* orthorhombic Rb2Pd3S4 [Fmmm, #69]: r²SCAN + SOC (remark: The undoped crystal's own electrons and holes change the coefficient by 10 μV/K or more up to 10¹⁸ per cm³ at 900 K, and the second set's often at heavier doping and lower temperature too. Those values hang on the gap, and on giving electrons and holes the same relaxation time. r2SCAN usually makes a gap too narrow. HSE06 gives these bands a gap of 2.20 eV) undoped Seebeck coefficient at 900 K in the density-of-states scattering model -678 μV K⁻¹
* tetragonal ordered Sr0.8Ca0.2Te [I4/mmm, #139]: r²SCAN + SOC undoped Seebeck coefficient at 900 K in the density-of-states scattering model -243 μV K⁻¹
* cubic Pd3Bi2S2 [I213, #199]: r²SCAN + SOC (remark: The undoped crystal's own electrons and holes change the coefficient by 10 μV/K or more up to 10²¹ per cm³ at 300 K, up to 10²¹ at 600 K and up to 10²¹ at 900 K, and the second set's often at heavier doping and lower temperature too. Those values, of which some even have their sign reversed, hang on the overlap, and on giving electrons and holes the same relaxation time. r2SCAN can close a real gap) undoped Seebeck coefficient at 300 K in the density-of-states scattering model 12 μV K⁻¹, undoped Seebeck coefficient at 600 K in the density-of-states scattering model 12 μV K⁻¹, undoped Seebeck coefficient at 900 K in the density-of-states scattering model 5 μV K⁻¹
* monoclinic Sr2Sb2O2S3 [C2/m, #12]: r²SCAN + SOC undoped Seebeck coefficient at 600 K in the density-of-states scattering model 96 μV K⁻¹, undoped Seebeck coefficient at 900 K in the density-of-states scattering model 137 μV K⁻¹
* orthorhombic potassium monophosphide [P212121, #19]: r²SCAN + SOC undoped Seebeck coefficient at 900 K in the density-of-states scattering model -677 μV K⁻¹
* hexagonal Li2CuAs [P63/mmc, #194]: r²SCAN + SOC (remark: The undoped crystal's own electrons and holes change the coefficient by 10 μV/K or more up to 10²¹ per cm³ at 300 K, up to 10²¹ at 600 K and up to 10²¹ at 900 K, and the second set's often at heavier doping and lower temperature too. Those values hang on the overlap, and on giving electrons and holes the same relaxation time. r2SCAN can close a real gap. HSE06 gives these bands no gap) undoped Seebeck coefficient at 300 K in the density-of-states scattering model 16 μV K⁻¹, undoped Seebeck coefficient at 600 K in the density-of-states scattering model -1 μV K⁻¹, undoped Seebeck coefficient at 900 K in the density-of-states scattering model -12 μV K⁻¹
* Ga3AlP4 [P-43m]: r²SCAN + SOC undoped Seebeck coefficient at 900 K in the density-of-states scattering model -150 μV K⁻¹
* trigonal Li3YBi2 [P-3m1, #164]: r²SCAN + SOC (remark: The undoped crystal's own electrons and holes change the coefficient by 10 μV/K or more up to 10²⁰ per cm³ at 300 K, up to 10²⁰ at 600 K and up to 10²⁰ at 900 K, and the second set's often at heavier doping and lower temperature too. Those values, of which some even have their sign reversed, hang on the overlap, and on giving electrons and holes the same relaxation time. r2SCAN can close a real gap. HSE06 gives these bands no gap) undoped Seebeck coefficient at 300 K in the density-of-states scattering model 39 μV K⁻¹, undoped Seebeck coefficient at 600 K in the density-of-states scattering model 67 μV K⁻¹, undoped Seebeck coefficient at 900 K in the density-of-states scattering model 66 μV K⁻¹
* SnNb3S6 [P63/mcm]: HSE06 + SOC undoped Seebeck coefficient at 600 K in the density-of-states scattering model -1 μV K⁻¹
* PtTi3S8 [R-3m]: HSE06 + SOC undoped Seebeck coefficient at 600 K in the density-of-states scattering model 299 μV K⁻¹, undoped Seebeck coefficient at 900 K in the density-of-states scattering model 244 μV K⁻¹
* ScCuSi [P-62m]: HSE06 + SOC undoped Seebeck coefficient at 300 K in the density-of-states scattering model -7 μV K⁻¹, undoped Seebeck coefficient at 600 K in the density-of-states scattering model -13 μV K⁻¹, undoped Seebeck coefficient at 900 K in the density-of-states scattering model -11 μV K⁻¹
* tetragonal MgCdSn2As4 [I-4, #82]: HSE06 + SOC undoped Seebeck coefficient at 600 K in the density-of-states scattering model -662 μV K⁻¹, undoped Seebeck coefficient at 900 K in the density-of-states scattering model -430 μV K⁻¹
* monoclinic PtGe2Te2Se2 [C2/m, #12]: HSE06 + SOC undoped Seebeck coefficient at 300 K in the density-of-states scattering model -647 μV K⁻¹, undoped Seebeck coefficient at 600 K in the density-of-states scattering model -313 μV K⁻¹, undoped Seebeck coefficient at 900 K in the density-of-states scattering model -190 μV K⁻¹
* orthorhombic indium sulphide [Imm2, #44]: r²SCAN + SOC undoped Seebeck coefficient at 900 K in the density-of-states scattering model -679 μV K⁻¹
* In2AlSb3 [I-4m2]: HSE06 + SOC undoped Seebeck coefficient at 600 K in the density-of-states scattering model -596 μV K⁻¹, undoped Seebeck coefficient at 900 K in the density-of-states scattering model -400 μV K⁻¹
* monoclinic titanium triselenide [P21/m, #11]: HSE06 + SOC undoped Seebeck coefficient at 600 K in the density-of-states scattering model 52 μV K⁻¹
* hexagonal SrInAsO [P63mc, #186]: r²SCAN + SOC undoped Seebeck coefficient at 900 K in the density-of-states scattering model -722 μV K⁻¹
* monoclinic Ag2CdSnS4 [Pm, #6]: r²SCAN + SOC (remark: The undoped crystal's own electrons and holes change the coefficient by 10 μV/K or more up to 10²⁰ per cm³ at 300 K, up to 10²⁰ at 600 K and up to 10²⁰ at 900 K, and the second set's often at heavier doping and lower temperature too. Those values, of which some even have their sign reversed, hang on the gap, and on giving electrons and holes the same relaxation time. r2SCAN can close a real gap. HSE06 gives these bands a gap of 0.41 eV) undoped Seebeck coefficient at 300 K in the density-of-states scattering model -76 μV K⁻¹, undoped Seebeck coefficient at 600 K in the density-of-states scattering model -60 μV K⁻¹, undoped Seebeck coefficient at 900 K in the density-of-states scattering model -52 μV K⁻¹
* cubic TiRuIrIn [F-43m, #216]: r²SCAN + SOC (remark: The undoped crystal's own electrons and holes change the coefficient by 10 μV/K or more up to 10²⁰ per cm³ at 300 K, up to 10²⁰ at 600 K and up to 10²⁰ at 900 K, and the second set's often at heavier doping and lower temperature too. Those values, of which some even have their sign reversed, hang on the overlap, and on giving electrons and holes the same relaxation time. HSE06 gives these bands a gap of 0.26 eV) undoped Seebeck coefficient at 300 K in the density-of-states scattering model 88 μV K⁻¹, undoped Seebeck coefficient at 600 K in the density-of-states scattering model 71 μV K⁻¹, undoped Seebeck coefficient at 900 K in the density-of-states scattering model 64 μV K⁻¹
* cubic BaSrAuSb [F-43m, #216]: HSE06 + SOC undoped Seebeck coefficient at 600 K in the density-of-states scattering model -271 μV K⁻¹, undoped Seebeck coefficient at 900 K in the density-of-states scattering model -142 μV K⁻¹
* orthorhombic Sr3As4 [Fdd2, #43]: r²SCAN + SOC (remark: The undoped crystal's own electrons and holes change the coefficient by 10 μV/K or more up to 10¹⁸ per cm³ at 600 K and up to 10¹⁹ at 900 K, and the second set's often at heavier doping and lower temperature too. Those values, of which some even have their sign reversed, hang on the gap, and on giving electrons and holes the same relaxation time. r2SCAN usually makes a gap too narrow. HSE06 gives these bands a gap of 1.12 eV) undoped Seebeck coefficient at 600 K in the density-of-states scattering model -652 μV K⁻¹, undoped Seebeck coefficient at 900 K in the density-of-states scattering model -443 μV K⁻¹
* tetragonal LaAuSb2 [P4/nmm, #129]: HSE06 + SOC undoped Seebeck coefficient at 900 K in the density-of-states scattering model -60 μV K⁻¹
* rhombohedral Cu2MgRh4S8 [R-3m, #166]: HSE06 + SOC undoped Seebeck coefficient at 600 K in the density-of-states scattering model -821 μV K⁻¹, undoped Seebeck coefficient at 900 K in the density-of-states scattering model -555 μV K⁻¹
* tetragonal Ba2WS5 [I4mm, #107]: r²SCAN + SOC (remark: The undoped crystal's own electrons and holes change the coefficient by 10 μV/K or more up to 10¹⁸ per cm³ at 600 K and up to 10¹⁹ at 900 K, and the second set's often at heavier doping and lower temperature too. Those values hang on the gap, and on giving electrons and holes the same relaxation time. r2SCAN usually makes a gap too narrow. HSE06 gives these bands a gap of 1.20 eV) undoped Seebeck coefficient at 600 K in the density-of-states scattering model 6 μV K⁻¹, undoped Seebeck coefficient at 900 K in the density-of-states scattering model -26 μV K⁻¹
* monoclinic Ag2In2TeS3 [C2, #5]: HSE06 + SOC undoped Seebeck coefficient at 900 K in the density-of-states scattering model -714 μV K⁻¹
* Zn2OSe [I-42d]: r²SCAN + SOC (remark: The undoped crystal's own electrons and holes change the coefficient by 10 μV/K or more up to 10¹⁸ per cm³ at 900 K, and the second set's often at heavier doping and lower temperature too. Those values hang on the gap, and on giving electrons and holes the same relaxation time. r2SCAN usually makes a gap too narrow. HSE06 gives these bands a gap of 1.80 eV) undoped Seebeck coefficient at 900 K in the density-of-states scattering model -561 μV K⁻¹
* monoclinic Bi3AsTe3 [P21/m, #11]: r²SCAN + SOC (remark: The undoped crystal's own electrons and holes change the coefficient by 10 μV/K or more up to 10²⁰ per cm³ at 300 K, up to 10²¹ at 600 K and up to 10²¹ at 900 K, and the second set's often at heavier doping and lower temperature too. Those values, of which some even have their sign reversed, hang on the overlap, and on giving electrons and holes the same relaxation time. r2SCAN can close a real gap. HSE06 gives these bands no gap) undoped Seebeck coefficient at 300 K in the density-of-states scattering model -60 μV K⁻¹, undoped Seebeck coefficient at 600 K in the density-of-states scattering model -93 μV K⁻¹, undoped Seebeck coefficient at 900 K in the density-of-states scattering model -102 μV K⁻¹
* YbAuSb [P63mc]: r²SCAN + SOC (remark: The undoped crystal's own electrons and holes change the coefficient by 10 μV/K or more up to 10²¹ per cm³ at 300 K, up to 10²¹ at 600 K and up to 10²¹ at 900 K, and the second set's often at heavier doping and lower temperature too. Those values, of which some even have their sign reversed, hang on the overlap, and on giving electrons and holes the same relaxation time. r2SCAN can close a real gap) undoped Seebeck coefficient at 300 K in the density-of-states scattering model -37 μV K⁻¹, undoped Seebeck coefficient at 600 K in the density-of-states scattering model -71 μV K⁻¹, undoped Seebeck coefficient at 900 K in the density-of-states scattering model -72 μV K⁻¹
* rhombohedral HfNi3 [R-3m, #166]: r²SCAN + SOC (remark: The undoped crystal's own electrons and holes change the coefficient by 10 μV/K or more up to 10²¹ per cm³ at 300 K, up to 10²¹ at 600 K and up to 10²¹ at 900 K, and the second set's often at heavier doping and lower temperature too. Those values, of which some even have their sign reversed, hang on the overlap, and on giving electrons and holes the same relaxation time. HSE06 gives these bands no gap) undoped Seebeck coefficient at 300 K in the density-of-states scattering model 85 μV K⁻¹, undoped Seebeck coefficient at 600 K in the density-of-states scattering model 92 μV K⁻¹, undoped Seebeck coefficient at 900 K in the density-of-states scattering model 73 μV K⁻¹
* Cu2TiTe3 [C2/m]: r²SCAN + SOC (remark: The undoped crystal's own electrons and holes change the coefficient by 10 μV/K or more up to 10²⁰ per cm³ at 300 K, up to 10²⁰ at 600 K and up to 10²⁰ at 900 K, and the second set's often at heavier doping and lower temperature too. Those values hang on the overlap, and on giving electrons and holes the same relaxation time. r2SCAN can close a real gap) undoped Seebeck coefficient at 300 K in the density-of-states scattering model 71 μV K⁻¹, undoped Seebeck coefficient at 600 K in the density-of-states scattering model 43 μV K⁻¹, undoped Seebeck coefficient at 900 K in the density-of-states scattering model 36 μV K⁻¹
* CdS [R3m]: r²SCAN + SOC undoped Seebeck coefficient at 900 K in the density-of-states scattering model -890 μV K⁻¹
* hexagonal Sr2Zn2Sb2O [P63/mmc, #194]: r²SCAN + SOC (remark: The undoped crystal's own electrons and holes change the coefficient by 10 μV/K or more up to 10¹⁸ per cm³ at 900 K, and the second set's often at heavier doping and lower temperature too. Those values hang on the gap, and on giving electrons and holes the same relaxation time. r2SCAN usually makes a gap too narrow. HSE06 gives these bands a gap of 0.94 eV) undoped Seebeck coefficient at 600 K in the density-of-states scattering model 476 μV K⁻¹, undoped Seebeck coefficient at 900 K in the density-of-states scattering model 286 μV K⁻¹